Calculated properties

Calculations on monoclinic Zr₂V₄Al₃N₃ (C2/c) with r2SCAN yield a shear modulus of 125 GPa, a Young's modulus of 298 GPa, a Poisson ratio of 0.19, a density of 5.48 g/cm³, a hydrostatic bulk modulus of 160 GPa and a universal anisotropy index of 0.05.
Calculations on tetragonal SrRuGe (P4/nmm) with r2SCAN+rVV10 yield a nearest neighbours (Ru–Ge) of 2.49 Å and a nearest neighbours (Sr–Ru) of 3.13 Å.
With r2SCAN, we obtain for tetragonal Ca₂Sc₂Sb₂O (I4/mmm) a resistivity times mean free path along worst axis of 82.7 ×10⁻¹⁶ Ω m².
Calculations on orthorhombic ZrCuGe (Pnma) with r2SCAN yield an electrons per atom (filled shells, Ge 4p) of 3.3 and a band centre from the Fermi level (filled shells, Ge 4p) of -3.47 eV.
Calculations on orthorhombic ZnSnSbAs (I2₁2₁2₁) with r2SCAN+rVV10 yield an elastic constant (C44) of 38.4 GPa, an elastic constant (C55) of 39.1 GPa and an elastic constant (C66) of 40.5 GPa.
Calculations on monoclinic germanium monoselenide (P2₁/m) (carriers: electrons) with HSE06 yield an electron mass in HSE06, in the lightest direction of 0.08 mₑ, an electron mass in HSE06, in the heaviest direction of 1.67 mₑ, an assured density-of-states mass of the electrons in HSE06 of 0.23 mₑ, a complexity factor of the electrons in HSE06 of 2, an assured complexity factor of the electrons in HSE06 of 2 and a least vertical distance from the electrons' band to the next, near its edge, in HSE06 of 0.00 eV.
Calculations on orthorhombic Pt₂CuZn (Pmm2) with PBEsol yield a density of states within about 0.2 eV of the Fermi level of 0.421 states/eV per atom, a mean Fermi velocity of 6.239 10⁵ m/s, a shear modulus (Hill average) of 53.96 GPa, a Young's modulus (Hill average) of 149.0 GPa, a Drude plasma energy (mean over directions) of 6.059 eV and a resistivity times mean free path, ρλ (mean over directions) of 9.807 10⁻¹⁶ Ω m².
With r2SCAN, we obtain for cubic VCo₂Ge (Fm3̄m) an energy of formation of -0.3 eV per atom.
Calculations on electron carriers in orthorhombic SZO (Pnma) with HSE06+SOC yield a highest power factor over relaxation time (300 K) of 13 ×10¹⁰ W/(m K² s), a highest power factor over relaxation time (600 K) of 43 ×10¹⁰ W/(m K² s) and a highest power factor over relaxation time (900 K) of 76 ×10¹⁰ W/(m K² s).
Calculations on monoclinic EuLuF₅ (C2/c) with r2SCAN yield a distance to the next valence band of its spin of 0.00 eV.
With r2SCAN shifted to the HSE06 gap, we obtain for double perovskite Cs₂NaBiF₆ an onset of direct absorption at 10 per μm of 6.69 eV, a direct absorption at 589 nm of 0.00 per μm and an efficiency of an ideal solar cell 0.5 μm thick by direct absorption of 0.0 %.
With r2SCAN, we obtain for orthorhombic V₁₂RuGe₃ (Pmmm) a reflectance (450 nm) of 59 %, a reflectance (550 nm) of 62 %, a reflectance (633 nm) of 63 % and a reflectance (650 nm) of 64 %.
With r2SCAN, we obtain for monoclinic Ti₃Ni₂Pd₂Sb₄ (Pm) a resistivity times mean free path along worst axis of 208 ×10⁻¹⁶ Ω m².
With Boltzmann equation in r2SCAN, we obtain for SrMn4Be10As10 (C2/m) (temperature: 300) (remark: without scattering by spins) a mean lattice thermal conductivity in r2SCAN at 300 K of 1.93 W/(m K), a lattice thermal conductivity in its worst direction at 300 K by the Boltzmann equation in r2SCAN of 1.64 W/(m K) and a ratio of the best direction's lattice thermal conductivity to the worst's at 300 K by the Boltzmann equation in r2SCAN of 1.32.
With r2SCAN+rVV10, we obtain for trigonal KNaPaCl₆ (P3̄1c) an energy of formation of -2.3 eV per atom.
With r2SCAN, we obtain for tetragonal CaTa₂Ru₃ (P4/mmm) a quadrupole coupling size (Ta) of 313 MHz and a highest NQR line (Ta) of 67.1 MHz.
With r2SCAN, we obtain for tetragonal La₄HfN₅ (I4) a bulk modulus of 127 GPa.
Calculations on tetragonal Rb₂NpBr₂Cl₄ (I4/mmm) with r2SCAN+U yield a quadrupole coupling size (Br) of 51.5 MHz, a highest NQR line (Br) of 25.7 MHz, a field gradient Vzz (Cl) of 2.78 ×10²¹ V/m², a field gradient's asymmetry (Cl) of 0.13, a quadrupole coupling size (Cl) of 5.49 MHz and a highest NQR line (Cl) of 2.75 MHz.
With r2SCAN, we obtain for a neutral copper vacancy (next to 12 Cu) in tetragonal AgCu₃ (P4/mmm) (calculated in a cell of 32 atoms) a mean outward shift of the defect site's first shell of neighbours of -0.045 Å and a largest shift of a host atom of 0.094 Å.
With r2SCAN, we obtain for the (101) surface of TbV4Fe8 (I4/mmm) (ending in Fe over V) a work function of 4.2 eV.
Calculations on monoclinic Y₂Zn₂TaN₅ (C2) with r2SCAN+rVV10 yield a volume of 12 Å³ per atom.
With rev-vdW-DF2, we obtain for rhombohedral ReNbS₄ (R3m) a density of states within about 0.2 eV of the Fermi level of 0.677 states/eV per atom.
Calculations on Ag2Cu3Ge (R-3m) with SG4 yield a density of states within about 0.2 eV of the Fermi level of 0.313 states/eV per atom.
Calculations on hexagonal Ba₃AsN (P6₃/mmc) with r2SCAN+rVV10 yield an electrons per atom (filled shells, N 2p) of 4.7 and a band centre from the valence band top (filled shells, N 2p) of -1.30 eV.
With r2SCAN, we obtain for orthorhombic CaZnO₂ (Pna2₁) (remark: signs depend on the cell's orientation) a Pockels coefficient (r33) of 1.19 pm/V, a Pockels coefficient (r13) of 1.08 pm/V, a Pockels coefficient (r23) of 0.49 pm/V, a Pockels coefficient (r51) of 0.43 pm/V and a Pockels coefficient (r42) of 0.22 pm/V.
Calculations on NaHBrI (Pm) with PBEsol (remark: without LO-TO splitting) yield a top optical phonon of 1509 cm⁻¹.
With r2SCAN, we obtain for Co5Ni2Pt (Pmmn) a plasma frequency of 5.00 eV, a rms Fermi velocity of 4.04 ×10⁵ m/s, a resistivity times mean free path of 11.5 ×10⁻¹⁶ Ω m², a lowest plasma frequency of 4.64 eV, a highest plasma frequency of 5.20 eV and a resistivity times mean free path along best axis of 10.4 ×10⁻¹⁶ Ω m².
Calculations on spodiosite-type Ca₂(AsO₄)Cl with r2SCAN+SOC yield a r2SCAN gap with the coupling of 4.86 eV.
Calculations on sulfur on the fluorine site in tetragonal SrCuSF (P4/nmm) with r2SCAN with HSE06 band edges (remark: further charges may be stable) yield a transition level above valence band (0/-1) of 0.31 eV and a transition level below conduction band (0/-1) of 2.56 eV.
Calculations on a calcium self-interstitial in monoclinic calcium pyrovanadate (C2/m) with r2SCAN with HSE06 band edges yield a unpaired electrons (charge +2) of 0.00 and a unpaired electrons (charge +1) of 1.
Calculations on rhombohedral GaSn₄Sb₅ (R3m) with r2SCAN+rVV10 yield a hole mass (in the ab plane) of 0.99 m_e and a hole mass (along c) of 0.14 m_e.
Calculations on Ag2Ga2Te3S (C2) with r2SCAN+rVV10 yield a mean phonon frequency (Ag) of 76 cm-1, a mean phonon frequency (Ga) of 165 cm-1, a mean phonon frequency (Te) of 114 cm-1 and a mean phonon frequency (S) of 252 cm-1.